When H₂NaO₄V (space group Fdd2, #43) is calculated with r2SCAN meta-GGA, the self-trapping energy EST of a hole is 0.70 eV and the STH level depth is 2.26 eV.